According to r²SCAN, monoclinic intermetallic ScTi2Zn2 in C2/m, monoclinic has an E_hull of 58 meV atom⁻¹, a cohesive energy of 3.48 eV/atom, a N(EF) of 0.47 per eV per atom, an unrenormalized Sommerfeld coefficient γ0 of 5.55 mJ/(mol K²) and a calculated density of 5.33 g/cm³.